Calculated properties

- amorphous germanium-antimony-selenium (31 at.% Ge, 16 at.% Sb and 53 at.% Se): r2SCAN+rVV10 (remark: a learned potential made the glass) density 4.925 g/cm³, Young's modulus 23.731 GPa, mean coordination 2.817, mean bond length 2.536 Å, formation energy -0.141 eV/atom
- triclinic Ge5Si11 (P1, no. 1): HSE06 + spin-orbit coupling undoped conductivity over relaxation time (600 K) 0.00040 ×10¹⁸ per Ω m s, undoped conductivity over relaxation time (900 K) 0.022 ×10¹⁸ per Ω m s